Simulation summary

r2SCAN + spin-orbit coupling gives monoclinic Bi(TeO3)I (P2_1/c) a valence-band spin splitting of 0.00 meV, a valence-band spin-splitting constant of 0.00 eV Å, a spin splitting of the conduction band of 0.00 meV and a spin-splitting strength α in the conduction band of 0.00 eV Å. r2SCAN + spin-orbit coupling predicts that monoclinic C12H8Cl2N2 (P2_1/c) has a valence-band spin splitting of 0.00 meV, a valence-band spin-splitting constant of 0.00 eV Å, a spin splitting of the conduction band of 0.00 meV and a spin-splitting strength α in the conduction band of 0.00 eV Å. r2SCAN + spin-orbit coupling predicts that trigonal CsLuNb6Cl18 (P-31c) has a valence-band spin splitting of 0.00 meV, a valence-band spin-splitting constant of 0.00 eV Å, a spin splitting of the conduction band of 0.00 meV and a spin-splitting strength α in the conduction band of 0.00 eV Å. r2SCAN + spin-orbit coupling predicts that K5LiBr6 (C2/m) has a valence-band spin splitting of 0.00 meV, a valence-band spin-splitting constant of 0.00 eV Å, a spin splitting of the conduction band of 0.00 meV and a spin-splitting strength α in the conduction band of 0.00 eV Å.